Simulation summary

Compound & Symmetry & Functional & Result \\
\hline
Ba$_{9}$Nb$_{10}$O$_{30}$ & No. 2 & r²SCAN & elastic tensor component C$_{45}$ 0.2 GPa; elastic tensor component C$_{46}$ 0.1 GPa; elastic tensor component C$_{56}$ -0.1 GPa \\
Li$_{5}$TlO$_{4}$ & No. 137 & r²SCAN & elastic tensor component C$_{11}$ 145 GPa; elastic tensor component C$_{12}$ 52.4 GPa; elastic tensor component C$_{13}$ 55.3 GPa; elastic tensor component C$_{33}$ 147 GPa; elastic tensor component C$_{44}$ 55.7 GPa; elastic tensor component C$_{66}$ 40.4 GPa \\
ZrCoRhZn & F-43m & r²SCAN & elastic tensor component C$_{11}$ 205 GPa; elastic tensor component C$_{12}$ 133 GPa; elastic tensor component C$_{44}$ 80.8 GPa \\
Tb$_{5}$Au$_{2}$Sb & No. 140 & r²SCAN & elastic tensor component C$_{11}$ 102 GPa; elastic tensor component C$_{12}$ 52.4 GPa; elastic tensor component C$_{13}$ 56.5 GPa; elastic tensor component C$_{33}$ 90.1 GPa; elastic tensor component C$_{44}$ 40.2 GPa; elastic tensor component C$_{66}$ 20.0 GPa \\